Computed values

* P-3m1 Tm2O2S (01-11)/P4_2/mnm MgF2 (100): r2SCAN+rVV10 W_sep 0.760 J/m², shortest nearest-neighbor distance across the interface 2.02 Å, interface dipole barrier -0.291 eV
* Fm-3m Al(111) on P4/mbm Mo3B2(110), fit 3: r2SCAN+rVV10 W_sep 4.09 J/m², shortest nearest-neighbor distance across the interface 2.60 Å, work function of Al minus that of Mo3B2 -0.916 eV
* Ag (001)/B-type pentoxide-type Nb2O5 (110) interface: r2SCAN+rVV10 (remark: this method failed a lab check: a work of adhesion's change between two substrates) W_sep 0.76 J/m², metal–substrate work of adhesion Wa (not exceeding 2σ_metal) 0.76 J/m², Young–Dupré contact angle 115 degrees
* P6_3/mmc CaIn2P2 (0001)/I4/mmm Li2CN2 (101): r2SCAN+rVV10 W_sep 0.62 J/m², shortest nearest-neighbor distance across the interface 2.30 Å, interface dipole barrier 2.25 eV
* R-3m GaGeTe (0001)/P-3m1 CaZn2P2 (0001): r2SCAN+rVV10 W_sep 0.433 J/m², shortest nearest-neighbor distance across the interface 2.95 Å, interface dipole barrier -0.807 eV